Calculated properties

## MnVO3 in R-3
r2SCAN meta-GGA results
net magnetic moment per f.u.: 0.00 μ_B

## MnFeB2 in Amm2
r2SCAN meta-GGA results
net moment per formula unit: 4.42 μB

## MnRh2Pb4 in P4/mmm
BLYP results
remark: not the ground state
net magnetic moment: 0.00 μB per formula unit

## AgPd2Se3 in P-3m1
r2SCAN meta-GGA results
magnetic moment per formula unit: 0.00 μB

## In2CoSn in P63/mmc
DFT (PBEsol) results
remark: another spin order may be lower
net magnetic moment: 0.65 μB per formula unit

## MgNi3C in Pm-3m
MS2 results
net moment per formula unit: 0.4 μB

## CaCoGa3 in Pnma
r2SCAN meta-GGA results
total magnetic moment per formula unit: 0.00 μB

## Nd3Pt3Bi4 in R3m
r2SCAN meta-GGA results
remark: 4f moments left out
net magnetisation: 0.00 μB per formula unit

## RbNaO in P4/nmm
r2SCAN+rVV10 results
net magnetisation: 0.00 μB per formula unit

## CaZnAl in P63/mmc
r2SCAN meta-GGA results
total spin moment: 0.00 μB/formula unit

## MgFeIrSn in F-43m
DFT-LDA results
total magnetic moment: 0.18 μB/formula unit

## GeMn2O4 in Fd-3m
DFT (PBE) results
remark: not the ground state
total spin moment: 9.85 μB per formula unit